r2SCAN predicts that amorphous Co75Hf14B11 (remark: a learned potential made the glass; this method failed its lab check) has a vibrational thermal conductivity at 300 K of 0.68 W/(m K).
r2SCAN predicts that Fe77P16C7 glass (remark: a learned potential made the glass; this method failed its lab check) has a vibrational thermal conductivity at 300 K of 0.86 W/(m K).